Simulation summary

Crystal  Space group  Method  Remark  Result
L-Mg2NF  -  r²SCAN+rVV10  -  unit-cell volume 173.6 Å³; number of formula units Z 4
Zn4SbP3Br4  Cm, #8  rev-vdW-DF2  -  unit-cell volume 618.0 Å³; number of atoms in the cell 24
RuNiGeSi  P21, #4  PET-OMat-S (machine-learned potential)  -  unit-cell volume (8 atoms) 104.0 Å³; volume per atom 12.99 Å³
CsLuCdTe3  Cmcm, #63  r2SCAN meta-GGA  -  unit-cell volume 901.9 Å³; number of atoms in the cell 24
K2SnBr4  C2/m, #12  optPBE-vdW  doubtful: it relaxed to a cell whose proportions differ from the given one's by over 8%  unit-cell volume 493.2 Å³; number of formula units Z 2
WV4  I4/m  r2SCAN meta-GGA  -  unit-cell volume 138.3 Å³; number of formula units Z 2
ZrIrGa5  P4/mmm  r2SCAN meta-GGA  -  unit-cell volume (Z = 1) 119.1 Å³; volume per atom 17.02 Å³
Sr2RuCdO6  C2/m, #12  DFT (PBEsol)  -  unit-cell volume (Z = 2) 264.7 Å³
CaAuIn  Pnma, #62  DFT (PBEsol)  -  unit-cell volume (Z = 4) 279.8 Å³
Mn2TiSi  P4/mmm  OFR2  -  unit-cell volume (Z = 1) 47.36 Å³; volume per atom 11.84 Å³
W3Os  Pm-3n, #223  r2SCAN meta-GGA  -  unit-cell volume (Z = 2) 124.4 Å³
BeHg4S3Te2  R3m  SevenNet-l3i5 (machine-learned potential)  -  unit-cell volume (hexagonal axes) 839.9 Å³; number of formula units Z 3
Cu3NbSe3S  R3m, #160  r2SCAN meta-GGA  -  unit-cell volume (hexagonal axes) 531.8 Å³; number of formula units Z 3
NaScSiS4  P21/m, #11  r2SCAN meta-GGA  -  unit-cell volume (Z = 2) 300.6 Å³
Mg2HfZr2  I4/mmm  r2SCAN meta-GGA  -  unit-cell volume 226.9 Å³; number of formula units Z 2
Rb5GaCl6  C2/m, #12  r²SCAN+rVV10  -  unit-cell volume 807.1 Å³; number of formula units Z 2